Mo3ReSi8 (space group P4/mmm) by r²SCAN => net moment 0.00 μB per formula unit